First-principles data

Within r2SCAN with HSE06 band edges, a vanadium self-interstitial in scheelite-type ScVO4 (space group I41/a) (at the defect's most favorable μ limit) (remark: further charges may be stable) is found to have a formation energy in the +4 charge state with the Fermi level at the valence band maximum of -7.04 eV, a formation energy in the +3 charge state with the Fermi level at the valence band maximum of -5.37 eV, a formation energy in the +2 charge state with the Fermi level at the valence band maximum of -3.13 eV and a formation energy in the +1 charge state with the Fermi level at the valence band maximum of -0.50 eV.

Within r2SCAN meta-GGA, the (111) surface of MgCu4Sn (space group F-43m) (ending in half a plane of Sn over Cu) is found to have a workfunction of 4.27 eV.

MnSnSb (space group Fddd) was studied in r2SCAN meta-GGA, where its Mn magnetic moment equals 3.57 μB, its Sn magnetic moment equals -0.09 μB and its Sb magnetic moment equals -0.13 μB.

C6H4ClN3O4 (space group P21) was studied in r2SCAN+rVV10, where its E_nonpolar − E_polar equals 261 meV atom⁻¹.

In2GaP3 (space group P3m1) (biaxially strained by -0.75% in the (0001) plane) was studied in PET-OMat-S (machine-learned potential), where its ΔE vs. the undeformed cell equals 1.178 meV atom⁻¹ and its mean in-plane stress (negative in compression) equals -1.036 GPa.

InGaSn2S5 (space group Cmc21) was studied in HSE06 hybrid DFT, where its theoretical Eg equals 1.24 eV.

Within r2SCAN meta-GGA, KNa2NiO2 (space group I4/mmm) is found to have an energy offset ΔE to the next same-spin valence band of 0.49 eV.

Within r2SCAN meta-GGA, the Ba12V4O19(1 1 0) surface (space group C2/m) (top layer Ba4O, then 2 O) is found to have a workfunction of 2.38 eV.

RbLiHfS3 (space group Cmcm) (at 300 K) was studied in r2SCAN meta-GGA, where its median speed of the phonons responsible for heat conduction along the easiest heat-flow direction equals 2.0 km s⁻¹ and its median τ of heat-carrying phonons along the κ_max direction equals 8.7 ps.

Within HSE06 hybrid DFT, β-Mg3As2 (space group P-3m1) is found to have a magnetic moment per atom of 0.00 μ_B/atom.

Rh5Pd (space group P-3m1) was studied in DFT (PBEsol), where its volume equals 13.7 Å³ per atom.

La2ScZrAs4 (space group P2/m) was studied in r2SCAN meta-GGA, where its incompressibility equals 87 GPa.

Within r2SCAN+rVV10, AgGe2AsSe6 (space group C2/c) (evaluated at temperature T = 300 K) is found to have a median velocity of phonons carrying heat along the worst-conducting direction of 0.89 km s⁻¹ and a median phonon lifetime (heat-carrying modes, minimum-κ direction) of 4.5 ps.

Within r2SCAN+rVV10, Sr2LaInSe5 (space group Cmc21) is found to have a hull distance of 39 meV atom⁻¹, a cohesive energy of the solid of 4.58 eV/atom and a theoretical density of 5.33 g/cm³.

RbAgBi2O4 (space group C2/m) was studied in r2SCAN, over all directions, where its CBM effective mass equals 0.74 m_0.

Within r2SCAN meta-GGA, Ca4ScAg5 (space group P4/mmm) is found to have a second-order elastic constant C11 of 67.5 GPa, a second-order elastic constant C12 of 38.7 GPa, a second-order elastic constant C13 of 33.9 GPa, a second-order elastic constant C33 of 70.8 GPa, a second-order elastic constant C44 of 18.7 GPa and a second-order elastic constant C66 of 25.0 GPa.